Calculated properties

When Dy3Mn3Ga2Si (P-62m) is calculated with r²SCAN, the volume of the conventional unit cell (9 atoms) is 179.4 Å³. When RbRhSe2 (R3m, no. 160) is calculated with SCAN, the volume of the conventional unit cell (hexagonal axes, Z = 3) is 287.8 Å³. When Zn4Te3S (P-43m) is calculated with PBEsol, the volume of the conventional unit cell is 204.7 Å³ and the number of formula units Z is 1. We ran PET-OMat-S (machine-learned potential) on K2Tl3InBr6 (C2, no. 5) and found that its volume of the conventional unit cell (Z = 2) is 919.6 Å³. We ran PBEsol on Hf2In (P63/mmc) and found that its volume of the conventional unit cell (Z = 2) is 125.9 Å³. We ran r²SCAN on Pd6PtAl (P4/mmm, no. 123) and found that its volume of the conventional unit cell is 118.0 Å³, its number of formula units Z is 1 and its volume per atom is 14.75 Å³. We ran SG4 on Nb2C (P-3m1, no. 164) and found that its volume of the conventional unit cell is 41.34 Å³ and its number of formula units Z is 1. When LiMgB3C3 (R-3c) is calculated with r²SCAN, the volume of the conventional unit cell (hexagonal axes) is 844.8 Å³ and the number of atoms in the cell is 96. When NbWCo4 (P-6m2) is calculated with r²SCAN, the volume of the conventional unit cell is 144.6 Å³ and the number of atoms in the cell is 12. When CoIn4 (Im-3m) is calculated with PBEsol, the volume of the conventional unit cell is 219.5 Å³ and the number of atoms in the cell is 10. We ran LDA on rock-salt TiN (Fm-3m) and found that its volume of the conventional unit cell is 72.73 Å³ and its number of atoms in the cell is 8. When AgZnAsS4 (I-4, no. 82) is calculated with PBEsol, the volume of the conventional unit cell (14 atoms) is 290.0 Å³. When RbNaTa2O6 (Pmm2) is calculated with r²SCAN, the volume of the conventional unit cell is 127.4 Å³ and the number of atoms in the cell is 10. When Sr3Rh2 (R-3) is calculated with r²SCAN, the volume of the conventional unit cell (hexagonal axes, Z = 9) is 1324 Å³. When InGaAl2S6 (R3, no. 146) is calculated with PET-OMat-S (machine-learned potential), the volume of the conventional unit cell (hexagonal axes) is 570.9 Å³ and the number of atoms in the cell is 30. When TiVAl5Si (P4/mmm, no. 123) is calculated with r²SCAN, the volume of the conventional unit cell (8 atoms) is 117.3 Å³ and the volume per atom is 14.66 Å³. We ran r²SCAN on Rb2AgCuF6 (P4/mmm, no. 123) and found that its volume of the conventional unit cell is 151.9 Å³ and its number of formula units Z is 1. We ran r²SCAN on Mg2HfO4 (Fd-3m, no. 227) and found that its volume of the conventional unit cell is 636.7 Å³, its number of formula units Z is 8 and its volume per atom is 11.37 Å³. We ran HSE06+D3(BJ) on CoPO4 (C2/m) and found that its volume of the conventional unit cell is 110.6 Å³, its number of formula units Z is 2 and its volume per atom is 9.219 Å³. When AuO2 (Cmcm, no. 63) is calculated with r2SCAN+rVV10, the volume of the conventional unit cell is 155.8 Å³ and the number of formula units Z is 4. When Ni4Ga5Sn (P3m1) is calculated with r²SCAN, the volume of the conventional unit cell is 142.7 Å³ and the number of formula units Z is 1. When GaInSeS (P3m1, no. 156) is calculated with HSE06+D3, the volume of the conventional unit cell is 104.0 Å³ and the number of formula units Z is 1. We ran PBE0 on HfAg (P4/nmm) and found that its volume of the conventional unit cell (4 atoms) is 78.44 Å³ and its volume per atom is 19.61 Å³. When CeIrGa3 (Fmm2, no. 42) is calculated with LDA, the volume of the conventional unit cell (Z = 4) is 365.8 Å³ and the volume per atom is 18.29 Å³. We ran r²SCAN on NbCo2Cu (Fm-3m, no. 225) and found that its volume of the conventional unit cell (16 atoms) is 194.9 Å³ and its volume per atom is 12.18 Å³. When Li2SnS3 (C2/c, no. 15) is calculated with r2SCAN+rVV10, the volume of the conventional unit cell is 862.1 Å³ and the number of atoms in the cell is 48. When HfTiSi2 (Amm2, no. 38) is calculated with HSE06, the volume of the conventional unit cell is 126.7 Å³ and the number of formula units Z is 2. When Zr3Pd3Bi4 (I-43d, no. 220) is calculated with r2SCAN+rVV10, the volume of the conventional unit cell (Z = 4) is 879.2 Å³. When C16H14CdO7 (P-1, no. 2) is calculated with r2SCAN+rVV10, the volume of the conventional unit cell (Z = 2) is 678.7 Å³ and the volume per atom is 8.930 Å³. When Sc2HgS2Te2 (R3m) is calculated with PBE+D3(BJ), the volume of the conventional unit cell (hexagonal axes, Z = 3) is 593.2 Å³ and the volume per atom is 28.25 Å³. We ran PBEsol on Sn3SiGe4 (P-43m, no. 215) and found that its volume of the conventional unit cell is 216.8 Å³ and its number of formula units Z is 1. When K2SnO3 (Pnma, no. 62) is calculated with MACE-MPA-0 (machine-learned potential), the volume of the conventional unit cell (Z = 4) is 445.1 Å³.